Calculated properties

compound  space group  method  result
tetragonal Cs$_{2}$CuBiCl$_{6}$  P4/mmm  MACE-MPA-0 (machine-learned potential)  cell volume 320.6 Å³; number of atoms in the cell 10
rhombohedral Ca$_{4}$MgTe$_{5}$  R$\bar{3}$m  r²SCAN  cell volume (hexagonal axes, 30 atoms) 938.6 Å³
monoclinic Sc$_{8}$C$_{5}$  C2/m  r²SCAN  cell volume 423.3 Å³; number of formula units Z 2; volume per atom 16.28 Å³
cubic Laves phase TiCo$_{2}$  -  AM05  cell volume (24 atoms) 280.0 Å³
ScAlN2  P3m1  revTPSS  cell volume 50.07 Å³; number of formula units Z 1; volume per atom 12.52 Å³
Fe6GaGe  P4/mmm  PBEsol  cell volume (8 atoms) 90.25 Å³
rhombohedral Lu$_{3}$TeSe$_{2}$H$_{3}$  R32  SCAN+rVV10  cell volume (hexagonal axes, Z = 3) 433.1 Å³
orthorhombic K$_{2}$PdSb$_{2}$  Cmcm  r2SCAN+rVV10  cell volume 640.4 Å³; number of atoms in the cell 20
tetragonal InYAl$_{2}$N$_{4}$  I$\bar{4}$  LDA  cell volume 205.5 Å³; number of formula units Z 2; volume per atom 12.84 Å³
Zn5HgTe6  P3m1  Stillinger-Weber (force field)  cell volume (12 atoms) 350.5 Å³
hexagonal YCo$_{3}$B$_{2}$  P6/mmm  r²SCAN  cell volume 64.26 Å³; number of formula units Z 1
InN  F-43m  PBEsol  cell volume (Z = 4) 123.4 Å³
orthorhombic Cu$_{2}$GeS$_{2}$Se  Imm2  PET-OMat-S (machine-learned potential)  cell volume (Z = 2) 238.4 Å³
rhombohedral TaPtTe$_{3}$  R$\bar{3}$m  r2SCAN+rVV10  cell volume (hexagonal axes) 776.4 Å³; number of formula units Z 6; volume per atom 25.88 Å³
MgMn2CrSe4  I222  PBE  cell volume (16 atoms) 397.4 Å³; volume per atom 24.84 Å³
tetragonal NaAlGeTe$_{4}$  I$\bar{4}$  r2SCAN+rVV10  cell volume (Z = 2) 483.7 Å³
orthorhombic Fe$_{3}$Co  Cmmm  PBEsol  cell volume (8 atoms) 88.23 Å³; volume per atom 11.03 Å³
NbWCN  Pmm2  r²SCAN  cell volume (Z = 1) 42.60 Å³
tetragonal Cr$_{3}$W$_{2}$O$_{15}$  I$\bar{4}$  r²SCAN  cell volume 1458 Å³; number of atoms in the cell 80
trigonal CaY$_{2}$S$_{3}$  P$\bar{3}$m1  r²SCAN  cell volume (6 atoms) 130.0 Å³; volume per atom 21.67 Å³
rhombohedral RuPt$_{2}$AgCu$_{4}$  R$\bar{3}$m  PBEsol  cell volume (hexagonal axes, 24 atoms) 316.8 Å³
hexagonal CoNi  P6$_{3}$/mmc  PBEsol  cell volume (Z = 2) 41.50 Å³
rhombohedral Ni$_{3}$CdInS$_{2}$  R$\bar{3}$m  PBEsol  cell volume (hexagonal axes, Z = 3) 328.4 Å³
orthorhombic zirconium triselenide  Cmcm  GFN1-xTB (tight binding)  cell volume 354.2 Å³; number of atoms in the cell 16; volume per atom 22.14 Å³